Calculations on monoclinic Na2FeBO4 in Pc with r²SCAN+U yield a conventional cell volume of 177.9 Å³, a number of formula units Z of 2 and a volume per atom of 11.12 Å³.
Calculations on monoclinic LiHg2TlSe2S2 in C2 with PET-MAD-S 1.6 (machine-learned potential) yield a conventional cell volume of 427.3 Å³, a number of atoms in the cell of 16 and a volume per atom of 26.71 Å³.